DFT results

* Ba3BiSnO4 in I4/mmm: r2SCAN unit cell volume 946.1 Å³, number of atoms in the cell 36
* CBrN in P4/nmm: r2SCAN+D3(BJ) unit cell volume (Z = 2) 135.7 Å³
* barium gold aluminum germanide BaAuAl2Ge in I4mm: r2SCAN unit cell volume (Z = 2) 224.6 Å³
* HfWSi in Fmmm: r2SCAN+SOC unit cell volume (Z = 8) 384.4 Å³, volume per atom 16.01 Å³
* Ta-Nb-Cr-Mo compound TaNbCr4Mo2 in P-4m2: r2SCAN unit cell volume 112.4 Å³, number of formula units Z 1, volume per atom 14.05 Å³
* vacancy-ordered double perovskite Cs2TeCl6 in Fm-3m: PBE unit cell volume 1274 Å³, number of atoms in the cell 36
* nickel technetium oxide NiTc3O8 in R-3m: r2SCAN+U+rVV10 unit cell volume (hexagonal axes) 415.4 Å³, number of atoms in the cell 36
* BaPdAgSnGe in Imm2: MS-PBEl unit cell volume 238.6 Å³, number of atoms in the cell 10